With HSE06+SOC, we obtain for stannite Cu2CdSnS4 (I-42m) an a-axis electrical conductivity per relaxation time σ/τ of the undoped material at 600 K of 0.00012 ×10¹⁸ per Ω m s, an a-axis electrical conductivity per relaxation time σ/τ of the undoped material at 900 K of 0.0078 ×10¹⁸ per Ω m s, an undoped electrical conductivity over relaxation time along the c axis at 600 K of 0.00014 ×10¹⁸ per Ω m s and an undoped electrical conductivity over relaxation time along the c axis at 900 K of 0.0087 ×10¹⁸ per Ω m s. With HSE06+SOC, we obtain for Cs2Se3 (#36) an a-axis electrical conductivity per relaxation time σ/τ of the undoped material at 900 K of 0.0011 ×10¹⁸ per Ω m s and an undoped electrical conductivity over relaxation time along the c axis at 900 K of 0.00066 ×10¹⁸ per Ω m s. With r2SCAN+SOC, we obtain for Ca3W2N6 (I4/mmm) (remark: The undoped crystal's own electrons and holes change the coefficient by 10 μV/K or more up to 10²¹ per cm³ at 300 K, up to 10²¹ at 600 K and up to 10²¹ at 900 K, and the second set's often at heavier doping and lower temperature too. Those values hang on the overlap, and on giving electrons and holes the same relaxation time. r2SCAN can close a real gap. HSE06 gives these bands no gap) an intrinsic conductivity per unit relaxation time (σ/τ) at room temperature of 98 ×10¹⁸ per Ω m s, an intrinsic conductivity per unit relaxation time (σ/τ) at T = 600 K of 98 ×10¹⁸ per Ω m s and an intrinsic conductivity per unit relaxation time (σ/τ) at T = 900 K of 100 ×10¹⁸ per Ω m s. With HSE06+SOC, we obtain for TaO2 (#88) an intrinsic conductivity per unit relaxation time (σ/τ) at T = 900 K of 0.0038 ×10¹⁸ per Ω m s. With r2SCAN+SOC, we obtain for CuAg2PTe4 (#82) (remark: The undoped crystal's own electrons and holes change the coefficient by 10 μV/K or more up to 10¹⁹ per cm³ at 300 K, up to 10²⁰ at 600 K and up to 10²⁰ at 900 K, and the second set's often at heavier doping and lower temperature too. Those values hang on the overlap, and on giving electrons and holes the same relaxation time. r2SCAN can close a real gap. HSE06 gives these bands a gap of 0.37 eV) an intrinsic conductivity per unit relaxation time (σ/τ) at room temperature of 2.1 ×10¹⁸ per Ω m s, an intrinsic conductivity per unit relaxation time (σ/τ) at T = 600 K of 4.4 ×10¹⁸ per Ω m s and an intrinsic conductivity per unit relaxation time (σ/τ) at T = 900 K of 7.6 ×10¹⁸ per Ω m s. Calculations on Ru2Ge3 (P-4c2) with HSE06+SOC yield an intrinsic conductivity per unit relaxation time (σ/τ) at T = 600 K of 0.0055 ×10¹⁸ per Ω m s and an intrinsic conductivity per unit relaxation time (σ/τ) at T = 900 K of 0.12 ×10¹⁸ per Ω m s. Calculations on Cu2WTe4 (I-42m) with HSE06+SOC yield an intrinsic conductivity per unit relaxation time (σ/τ) at T = 600 K of 0.00062 ×10¹⁸ per Ω m s and an intrinsic conductivity per unit relaxation time (σ/τ) at T = 900 K of 0.027 ×10¹⁸ per Ω m s. With r2SCAN+SOC, we obtain for As2Se2S (#160) (remark: The undoped crystal's own electrons and holes change the coefficient by 10 μV/K or more up to 10¹⁸ per cm³ at 600 K and up to 10¹⁹ at 900 K, and the second set's often at heavier doping and lower temperature too. Those values hang on the gap, and on giving electrons and holes the same relaxation time. r2SCAN usually makes a gap too narrow. HSE06 gives these bands a gap of 0.97 eV) an intrinsic conductivity per unit relaxation time (σ/τ) at T = 600 K of 0.012 ×10¹⁸ per Ω m s and an intrinsic conductivity per unit relaxation time (σ/τ) at T = 900 K of 0.23 ×10¹⁸ per Ω m s. With HSE06+SOC, we obtain for BaPb (Cmcm) an undoped electrical conductivity over relaxation time along the c axis at room temperature of 140 ×10¹⁸ per Ω m s, an undoped electrical conductivity over relaxation time along the c axis at 600 K of 140 ×10¹⁸ per Ω m s and an undoped electrical conductivity over relaxation time along the c axis at 900 K of 140 ×10¹⁸ per Ω m s. Calculations on Tl2HgGeTe4 (I-42m) with HSE06+SOC yield an intrinsic conductivity per unit relaxation time (σ/τ) at room temperature of 0.0038 ×10¹⁸ per Ω m s, an intrinsic conductivity per unit relaxation time (σ/τ) at T = 600 K of 0.23 ×10¹⁸ per Ω m s and an intrinsic conductivity per unit relaxation time (σ/τ) at T = 900 K of 1.1 ×10¹⁸ per Ω m s. With r2SCAN+SOC, we obtain for In4IrCa (#51) (remark: The undoped crystal's own electrons and holes change the coefficient by 10 μV/K or more up to 10²¹ per cm³ at 300 K, up to 10²¹ at 600 K and up to 10²¹ at 900 K, and the second set's often at heavier doping and lower temperature too. Those values, of which some even have their sign reversed, hang on the overlap, and on giving electrons and holes the same relaxation time. HSE06 gives these bands no gap) an undoped electrical conductivity over relaxation time along the c axis at room temperature of 180 ×10¹⁸ per Ω m s, an undoped electrical conductivity over relaxation time along the c axis at 600 K of 180 ×10¹⁸ per Ω m s and an undoped electrical conductivity over relaxation time along the c axis at 900 K of 180 ×10¹⁸ per Ω m s. With r2SCAN+SOC, we obtain for HgIn2Se4 (I-4) (remark: The undoped crystal's own electrons and holes change the coefficient by 10 μV/K or more up to 10¹⁸ per cm³ at 900 K, and the second set's often at heavier doping and lower temperature too. Those values hang on the gap, and on giving electrons and holes the same relaxation time. r2SCAN usually makes a gap too narrow. HSE06 gives these bands a gap of 1.33 eV) an a-axis electrical conductivity per relaxation time σ/τ of the undoped material at 600 K of 0.00045 ×10¹⁸ per Ω m s, an a-axis electrical conductivity per relaxation time σ/τ of the undoped material at 900 K of 0.018 ×10¹⁸ per Ω m s, an undoped electrical conductivity over relaxation time along the c axis at 600 K of 0.00033 ×10¹⁸ per Ω m s and an undoped electrical conductivity over relaxation time along the c axis at 900 K of 0.014 ×10¹⁸ per Ω m s. Calculations on BiAg2LaS4 (#10) with HSE06+SOC yield an intrinsic conductivity per unit relaxation time (σ/τ) at T = 600 K of 0.00027 ×10¹⁸ per Ω m s and an intrinsic conductivity per unit relaxation time (σ/τ) at T = 900 K of 0.017 ×10¹⁸ per Ω m s. Calculations on Al2GeTe (#122) with r2SCAN+SOC yield an intrinsic conductivity per unit relaxation time (σ/τ) at T = 600 K of 4.8e-05 ×10¹⁸ per Ω m s and an intrinsic conductivity per unit relaxation time (σ/τ) at T = 900 K of 0.0051 ×10¹⁸ per Ω m s. Calculations on Ga3PTe3 (Cm) with HSE06+SOC yield an undoped electrical conductivity over relaxation time along the third principal axis at room temperature of 0.00044 ×10¹⁸ per Ω m s, an undoped electrical conductivity over relaxation time along the third principal axis at 600 K of 0.056 ×10¹⁸ per Ω m s and an undoped electrical conductivity over relaxation time along the third principal axis at 900 K of 0.39 ×10¹⁸ per Ω m s. With r2SCAN+SOC, we obtain for Hg3TeSe2 (#9) (remark: The undoped crystal's own electrons and holes change the coefficient by 10 μV/K or more up to 10¹⁹ per cm³ at 300 K, up to 10²⁰ at 600 K and up to 10²⁰ at 900 K, and the second set's often at heavier doping and lower temperature too. Those values, of which some even have their sign reversed, hang on the gap, and on giving electrons and holes the same relaxation time. r2SCAN can close a real gap. HSE06 gives these bands a gap of 0.01 eV) an intrinsic conductivity per unit relaxation time (σ/τ) along the best-conducting principal axis at room temperature of 0.86 ×10¹⁸ per Ω m s, an intrinsic conductivity per unit relaxation time (σ/τ) along the best-conducting principal axis at T = 600 K of 2.2 ×10¹⁸ per Ω m s, an intrinsic conductivity per unit relaxation time (σ/τ) along the best-conducting principal axis at T = 900 K of 3.9 ×10¹⁸ per Ω m s, an electrical conductivity divided by relaxation time (undoped, second-best conducting axis, 300 K) of 0.78 ×10¹⁸ per Ω m s, an electrical conductivity divided by relaxation time (undoped, second-best conducting axis, 600 K) of 2.1 ×10¹⁸ per Ω m s and an electrical conductivity divided by relaxation time (undoped, second-best conducting axis, 900 K) of 3.8 ×10¹⁸ per Ω m s.